Calculated properties

At the r2SCAN level, Pb2SnF6 [P4/nmm] shows a unit-cell volume (18 atoms) of 299.0 Å³.
According to SevenNet-0 (machine-learned potential), Ni8SiGe7 [Pm] has a unit cell volume of 215.2 Å³, a number of atoms in the cell of 16 and a volume per atom of 13.45 Å³.
At the r2SCAN level, Ga2LiS2Br [P3m1, no. 156] shows a unit cell volume of 134.4 Å³ and a number of atoms in the cell of 6.
According to MACE-MPA-0+D3(BJ) (machine-learned potential), AlSb [F-43m] has a unit cell volume of 231.4 Å³ and a number of formula units Z of 4.
According to PBEsol, AlGaN2 [Pm, no. 6] has a cell volume of 106.2 Å³, a number of atoms in the cell of 12 and a volume per atom of 8.853 Å³.
At the r2SCAN level, Sn4La5 [Pnma, no. 62] shows a unit-cell volume of 1214 Å³, a number of formula units Z of 4 and a volume per atom of 33.72 Å³.
According to AM05, Ta2O5 [Cmmm, no. 65] has a volume of the conventional unit cell (14 atoms) of 194.0 Å³.
At the PBEsol level, TiO2 [P63/mmc, no. 194] shows a unit cell volume of 290.4 Å³ and a number of formula units Z of 4.